Calculated properties

compound & space group & method & result \\
\hline
CsCuNpSe$_{2}$S & Cmcm, orthorhombic & r2SCAN & unit cell volume 678.2 Å³; number of formula units Z 4 \\
Ca2Fe2O5 & Ima2 & r2SCAN+U & unit-cell volume 447.5 Å³; number of formula units Z 4 \\